Computed values

Crystal & Space group & Theory & Unit cell volume (16 atoms) [Å³] \\
\hline
Cu2AuSbSe4 & I-42m & vdW-DF2 & 440.8 \\